Simulation summary

ScAs in P6₃/mmc, using the ScSb cell parameters
functional: PET-OMat-S (machine-learned potential)
shear modulus (Hill average): 30.35 GPa
Young's modulus (Hill average): 66.04 GPa
elastic constant C11: 63.67 GPa
elastic constant C12: 10.36 GPa
elastic constant C13: -1.89 GPa
elastic constant C33: 102.4 GPa

MgCu₂Se₂ in R3̄m
functional: PET-OMAD-S (machine-learned potential)
shear modulus (Hill average): 29.27 GPa
Young's modulus (Hill average): 77.35 GPa
elastic constant C11: 110.6 GPa
elastic constant C12: 49.67 GPa
elastic constant C13: 43.27 GPa
elastic constant C33: 161.4 GPa